the (001) Mn3CoAl4 surface [P4/mmm, No. 123] (outermost layer Al, subsurface Co and, on the other side, outermost layer Mn, subsurface Al, Mn and Al) was studied in r2SCAN meta-GGA, where its average surface formation energy equals 1.91 J m-2 and its half the trace of the mean surface stress tensor (tensile positive) equals -0.2 N/m.